Simulation summary

Within the study of adsorption in HSE06 (starting from r2SCAN's structures), 312 MAX phase Ti3GeC2(10-10) is found to have a ΔE_O* (HSE06) of -0.738 eV.